[PET-MAD-S 1.6 (machine-learned potential)] tetragonal VSn in I4/mmm, #139: unit cell volume (8 atoms) = 152.9 Å³
[r2SCAN] monoclinic CsLiCa2Re2O10 in P2_1, #4: unit-cell volume = 488.6 Å³, number of atoms in the cell = 32
[r2SCAN] Ca5LaN4 in C2/m: volume of the unit cell (20 atoms) = 410.5 Å³
[HSE06] ThNF in Pnma: cell volume = 184.6 Å³, number of formula units Z = 4
[r2SCAN] orthorhombic YbHfO3 in Pnma, #62: conventional cell volume (20 atoms) = 254.0 Å³
[BEEF-vdW] tetragonal Cd2SnSiAs4 in I-4, #82: volume of the unit cell = 441.5 Å³, number of atoms in the cell = 16
[r2SCAN] triclinic Y2CoVN4 in P-1, #2: unit cell volume = 189.6 Å³, number of formula units Z = 2, volume per atom = 11.85 Å³
[vdW-DF3-opt2] orthorhombic MgLaNO in Pmc2_1, #26: unit cell volume (8 atoms) = 130.9 Å³
[PBEsol] rhombohedral SbP3 in R3, #146: volume of the unit cell (hexagonal axes, Z = 3) = 258.2 Å³
[rVV10] Ta2Al3Ti2 in R-3m: unit-cell volume (hexagonal axes, 21 atoms) = 351.2 Å³
[GFN1-xTB (tight binding)] tetragonal TiSe2 in I4_1/amd, #141 (remark: doubtful: it relaxed to a cell whose proportions differ from the given one's by over 8%): volume of the unit cell (Z = 4) = 273.9 Å³
[SevenNet-0 (machine-learned potential)] Ga2PAs in P3m1: volume of the unit cell (4 atoms) = 88.83 Å³
[r2SCAN] monoclinic Ga3AlN2As2 in Pm, #6: cell volume V = 129.9 Å³, number of atoms in the cell = 8
[r2SCAN+D3(BJ)] orthorhombic ScHTeSe in Cmc2_1, #36: unit cell volume (Z = 4) = 378.5 Å³
[r2SCAN] orthorhombic Ca5In6 in Immm, #71: unit cell volume (22 atoms) = 630.7 Å³
[EAM (force field)] tetragonal Ta4Mo in I4/mmm, #139: unit cell volume (Z = 2) = 174.7 Å³, volume per atom = 17.47 Å³
[MACE-MPA-0 (machine-learned potential)] monoclinic K2Li2CuPdS4 in Cm, #8: cell volume V (Z = 2) = 446.4 Å³, volume per atom = 22.32 Å³
[r2SCAN] monoclinic Lu2TiO5 in C2/c, #15: cell volume = 401.3 Å³, number of atoms in the cell = 32, volume per atom = 12.54 Å³
[GFN1-xTB (tight binding)] Pb4SSe2Te in R3m: cell volume V (hexagonal axes, 24 atoms) = 630.8 Å³
[PET-OMat-S (machine-learned potential)] Co3Au5 in P4mm: conventional cell volume (8 atoms) = 123.5 Å³
[r2SCAN] trigonal Li5Ir2Ga2 in P-3m1, #164: conventional cell volume (9 atoms) = 129.5 Å³, volume per atom = 14.39 Å³
[r2SCAN] monoclinic IrSnGe in C2/m, #12: unit cell volume = 226.1 Å³, number of atoms in the cell = 12, volume per atom = 18.84 Å³
[r2SCAN] Pt2Ni3 in Pm: volume of the unit cell (Z = 2) = 127.8 Å³
[r2SCAN+rVV10] monoclinic Ba2Al2S5 in C2/c, #15: unit cell volume (72 atoms) = 1842 Å³, volume per atom = 25.58 Å³
[r2SCAN+rVV10] rhombohedral Sr2NCl in R-3m, #166: unit cell volume (hexagonal axes) = 272.0 Å³, number of atoms in the cell = 12, volume per atom = 22.67 Å³
[AM05] KLaZr2O6 in Fm-3m: volume of the conventional unit cell = 564.5 Å³, number of atoms in the cell = 40
[PBEsol] Hf2Ti3NbN6 in C2/m: volume of the unit cell = 246.1 Å³, number of atoms in the cell = 24
[LDA] tetragonal Ti5WZn2 in I4/mmm, #139: cell volume = 239.1 Å³, number of formula units Z = 2
[r2SCAN] Si3GeC4 in P-43m: unit-cell volume = 85.65 Å³, number of formula units Z = 1
[r2SCAN] Mg3Hg4S5Se2 in R3m: unit cell volume (hexagonal axes) = 1075 Å³, number of formula units Z = 3, volume per atom = 25.60 Å³
[PET-MAD-S 1.6 (machine-learned potential)] CdSn4Se5 in I4/mmm: unit cell volume = 535.7 Å³, number of formula units Z = 2, volume per atom = 26.78 Å³
[r2SCAN+rVV10] orthorhombic MnSnS2 in Pnma, #62: volume of the conventional unit cell = 371.8 Å³, number of formula units Z = 4